crystal  symmetry  system  functional  remark  result
Mg11HgAs8  Cc  -  hybrid DFT (HSE06)  -  theoretical smallest direct gap 1.64 eV
monoclinic YNa3F7  Cm  -  hybrid DFT (HSE06)  -  theoretical Eg (one spin channel) 9.27 eV
triclinic Ca3Mg2FeC6O18  P-1  -  r²SCAN+U  -  pressure derivative of the band gap -16.3 meV/GPa; theoretical bandgap volume deformation potential αV 1.54 eV; fractional change in magnetic moment per fractional change in volume 0.01; bulk modulus of elasticity 94.7 GPa
tetragonal VCu2MgTe4  I-42m  -  hybrid DFT (HSE06)  -  ΔEf -0.4 eV atom⁻¹
hexagonal Co6TbGe6  P6/mmm  -  DFT (r2SCAN)  -  optical absorption per unit volume of a small spherical particle in water between 400 and 700 nm 12 μm²/μm³; optical absorption per unit volume of a small spherical particle in water between 700 and 1350 nm 4.7 μm²/μm³
Mn4Ni  I4/m  (310) surface  DFT (r2SCAN)  -  E_surf 1.6 J m-2
rhombohedral barium hexafluoroiridate(IV)  R-3  -  DFT (r2SCAN)  -  frequency of the highest phonon mode 626 1/cm; maximum ωLO(Γ) 617 1/cm; first moment of the normalized phonon density of states 268 1/cm; θD (from mean phonon frequency) 513 K; widest phononic band gap 182 1/cm; vibrational zero-point energy 49.8 meV per atom
C9H10ClNO2  P-1  -  r²SCAN+rVV10  -  elastic modulus c44 11.6 GPa; elastic modulus c55 6.3 GPa; elastic modulus c66 6.6 GPa; elastic modulus c14 1.7 GPa; elastic modulus c15 1.1 GPa; elastic modulus c16 -0.3 GPa
monoclinic Ti6C5O  C2/m  -  DFT (r2SCAN)  -  resistivity–mean free path product along the worst axis 14.5 ×10⁻¹⁶ Ω m²
Ca3CuGa2  Pnma  -  DFT (r2SCAN)  -  electric field gradient Vzz at Cu 6.19 ×10²¹ V/m²; EFG asymmetry (Cu) 0.64; magnitude of e²qQ/h at the Cu site 33.0 MHz; max. NQR freq. (Cu) 17.6 MHz
rhombohedral zinc aluminum sulfide  R-3m  -  MACE-MPA-0+D3(BJ) (machine-learned potential)  -  lowest zone-centre optic mode frequency (negative when imaginary) 53.30 1/cm
monoclinic CrCaP4O12  C2/c  -  r²SCAN+U  -  volume per atom 13 Å^3/atom
tetragonal KRbTe  P4/nmm  -  PET-OMat-S (machine-learned potential)  -  lowest zone-centre optic mode frequency (negative when imaginary) 34.48 1/cm
CaNiSi3  Cmmm  -  DFT (r2SCAN)  -  modulus of rigidity 75.0 GPa; elastic modulus 181 GPa; Poisson ratio 0.21; theoretical density 3.65 g cm⁻³; bulk modulus of elasticity 102 GPa; universal anisotropy factor AU 0.18
Ru5Pb3  Cmmm  -  DFT (PBEsol)  -  DOS within ~0.2 eV of EF 1.013 states/eV per atom; spin polarisation near the Fermi level -27.01 %; G_VRH 46.71 GPa; Young's modulus (Voigt–Reuss–Hill average) 129.3 GPa; maximum local spin moment 0.746 μ_B; Hill-averaged Poisson ratio 0.384
TiRu2Al3  P4/mmm  -  DFT (r2SCAN)  -  volume per atom 14 Å^3/atom
In3GaP4  P-43m  -  DFT (r2SCAN)  -  mean polar LO phonon energy 43 meV
tetragonal BiAlPd2Hf2  I-42d  -  DFT (r2SCAN)  -  bulk modulus B0 125 GPa
tetragonal Ga2Co5Fe  I4/mmm  -  r²SCAN+rVV10  -  volume per atom 11 Å^3/atom
monoclinic PbCs2Br4  C2/m  -1% equibiaxial strain in (010)  DFT (PBEsol)  -  ΔE vs. the undeformed cell 0.669 meV per atom; avg. in-plane stress (+ = tension) -0.281 GPa
amorphous aluminum strontium oxide (Al0.74Sr0.26O1.37)  -  -  r²SCAN+rVV10  a learned potential made the glass; this method failed its lab check; its conductivities tend to be low  diffuson thermal conductivity (Allen-Feldman) at 300 K 0.957 W/mK; thermal diffusivity at 300 K 0.442 mm²/s
tetragonal zirconium silicon selenide  P4/nmm  -  DFT (r2SCAN)  -  450 nm reflectance 40 %; 550 nm reflectance 42 %; 633 nm reflectance 39 %; 650 nm reflectance 38 %
cubic Hf3GeO8  P-43m  -  DFT (r2SCAN)  -  NLO coefficient d_powder 2.35 pm/V; largest second-harmonic generation d coefficient for all-parallel polarisations 3.21 pm/V; index of refraction (n) 2.14; Miller coefficient 0.051 pm/V
hexagonal tungsten silicide  P6222  arsenic dopant on a silicon site (As_Si), optimal growth conditions for forming the defect  r²SCAN with HSE06 band edges  further charges may be stable  defect formation energy at the valence band maximum (q = +1) 1.75 eV; defect formation energy at the valence band maximum (q = 0) 2.18 eV
monoclinic CrLi2Cl4  C2/c  -  r²SCAN+U  -  largest magnetic moment from the spin density integrated over an atomic sphere 3.46 μ_B; avg. spin splitting (VBM − 1 eV to VBM) 0.008 eV; mean spin splitting ⟨ΔEs⟩ of the empty bands (lowest 1 eV) 0.005 eV; E(best non-AM order) − E(best AM order) 0.1 meV per magnetic atom
monoclinic Ga2BaAs2  P21/c  (10-1) slab, Ga-terminated, with BaGaAs2 beneath, from the bulk band edges  r²SCAN+rVV10  -  surface ionization energy 4.0 eV
cubic quadruple perovskite Mn7CdO12  -  -  r²SCAN+U  -  local magnetic moment on O -0.04 μ_B
amorphous silicon calcium oxide (Si0.62Ca0.38O1.62)  -  -  r²SCAN+rVV10  a learned potential made the glass; this method failed its lab check; its conductivities tend to be low  diffuson thermal conductivity (Allen-Feldman) at 300 K 0.807 W/mK; thermal diffusivity at 300 K 0.408 mm²/s
CaNi2Sb2  C2/m  -  DFT (r2SCAN)  -  density of states at the Fermi level with spin-orbit coupling 0.47 per eV per atom
monoclinic Pd3NiCo  P21/m  -  DFT (r2SCAN)  -  Co 3d PDOS at EF (states/eV/Co atom) 1.27; Ni 3d PDOS at EF (states/eV/Ni atom) 1.21; Pd 4d PDOS at EF (states/eV/Pd atom) 0.52
X1-gadolinium orthosilicate  -  -  r²SCAN+U, at the ground state's structure  -  estimated energy separation from the Ce³⁺ 5d state to the conduction band minimum 0.59 eV
trigonal PdRaTeO6  P312  -  DFT (r2SCAN)  -  ΔE(VB1–VB2) 0.24 eV